DFT results

[r²SCAN] Mg14MnGa (Amm2): ΔE_hull = 45 meV atom⁻¹, cohesive energy = 1.87 eV per atom, density of states at the Fermi level = 0.38 per eV per atom, bare Sommerfeld coefficient = 14.4 mJ/(mol K²), theoretical density = 2.25 g/cm^3
[r²SCAN] FeCuSb (C2/m): ΔE_hull = 113 meV atom⁻¹, cohesive energy = 3.59 eV per atom, density of states at the Fermi level = 0.45 per eV per atom, bare Sommerfeld coefficient = 3.15 mJ/(mol K²), theoretical density = 8.08 g/cm^3, E_form (SOC) = 0.115 eV per atom
[r²SCAN] Sr3Pd3Cu2 (Cmcm): ΔE_hull = 64 meV atom⁻¹, cohesive energy = 3.58 eV per atom, density of states at the Fermi level = 0.42 per eV per atom, bare Sommerfeld coefficient = 7.84 mJ/(mol K²), theoretical density = 6.45 g/cm^3
[r²SCAN] Hf4NbRh3 (Pmmm): ΔE_hull = 41 meV atom⁻¹, cohesive energy = 6.70 eV per atom, density of states at the Fermi level = 0.58 per eV per atom, bare Sommerfeld coefficient = 10.96 mJ/(mol K²), theoretical density = 13.08 g/cm^3, E_form (SOC) = -0.684 eV per atom
[r²SCAN] AgTi2Se4 (P2/m): ΔE_hull = 44 meV atom⁻¹, cohesive energy = 4.26 eV per atom, density of states at the Fermi level = 0.49 per eV per atom, bare Sommerfeld coefficient = 8.12 mJ/(mol K²), theoretical density = 5.62 g/cm^3
[r²SCAN] Ca2Pd7P4 (Pmn21): ΔE_hull = 24 meV atom⁻¹, cohesive energy = 4.39 eV per atom, density of states at the Fermi level = 0.47 per eV per atom, bare Sommerfeld coefficient = 14.4 mJ/(mol K²), theoretical density = 7.31 g/cm^3
[r²SCAN] CuPdS2 (Pmna): ΔE_hull = 35 meV atom⁻¹, cohesive energy = 3.82 eV per atom, density of states at the Fermi level = 0.29 per eV per atom, bare Sommerfeld coefficient = 2.68 mJ/(mol K²), theoretical density = 5.30 g/cm^3
[r²SCAN+rVV10] Pb2AsAt (R-3m): ΔE_hull = 0.0 meV atom⁻¹, density of states at the Fermi level = 0.05 per eV per atom, bare Sommerfeld coefficient = 0.44 mJ/(mol K²), theoretical density = 8.70 g/cm^3, E_form (SOC) = -0.203 eV per atom
[r²SCAN] Sc4CoNi2Pt (R-3m): ΔE_hull = 10 meV atom⁻¹, cohesive energy = 5.13 eV per atom, density of states at the Fermi level = 0.46 per eV per atom, bare Sommerfeld coefficient = 8.72 mJ/(mol K²), theoretical density = 7.05 g/cm^3, E_form (SOC) = -0.648 eV per atom
[r²SCAN] LaPt2GaAl (P4/nmm): ΔE_hull = 0.0 meV atom⁻¹, cohesive energy = 5.49 eV per atom, density of states at the Fermi level = 0.62 per eV per atom, bare Sommerfeld coefficient = 7.25 mJ/(mol K²), theoretical density = 10.63 g/cm^3, E_form (SOC) = -1.126 eV per atom
[r²SCAN+rVV10] EuPb2Bi (P4/mmm): ΔE_hull = 12 meV atom⁻¹, cohesive energy = 3.32 eV per atom, density of states at the Fermi level = 0.63 per eV per atom, bare Sommerfeld coefficient = 5.96 mJ/(mol K²), theoretical density = 10.78 g/cm^3, E_form (SOC) = -0.560 eV per atom
[r²SCAN] TaNbNi6 (Pmm2): ΔE_hull = 2 meV atom⁻¹, cohesive energy = 5.60 eV per atom, density of states at the Fermi level = 0.61 per eV per atom, bare Sommerfeld coefficient = 11.52 mJ/(mol K²), theoretical density = 10.82 g/cm^3, E_form (SOC) = -0.312 eV per atom